Simulation summary

According to DFT-LDA, Pb2Ge3Si7 (Cm) has a conventional cell volume of 534.5 Å³ and a number of formula units Z of 2.
At the r2SCAN+D4 level, ordered CdS0.5Se0.5 (P4/mmm) shows a conventional cell volume (4 atoms) of 85.51 Å³ and a volume per atom of 21.38 Å³.
According to rVV10, B1 MgO has a conventional cell volume (8 atoms) of 76.88 Å³.
According to PET-OMat-S (machine-learned potential), ordered In0.5Ga1.5BiN3 (P31m) has a conventional cell volume of 184.1 Å³ and a number of atoms in the cell of 12.
According to DFT (PBEsol), zinc-blende CdS (F-43m) has a conventional cell volume (8 atoms) of 198.9 Å³ and a volume per atom of 24.86 Å³.
At the PET-OMAD-S+D3(BJ) (machine-learned potential) level, Cd2ZnTe3 (I-4m2) shows a conventional cell volume of 370.4 Å³, a number of formula units Z of 2 and a volume per atom of 30.87 Å³.
According to MACE-MPA-0 (machine-learned potential), ScGaO3 (P63cm) has a conventional cell volume (30 atoms) of 337.2 Å³.
At the optB88-vdW level, chalcopyrite ZnSnAs2 (I-42d) shows a conventional cell volume of 428.5 Å³ and a number of atoms in the cell of 16.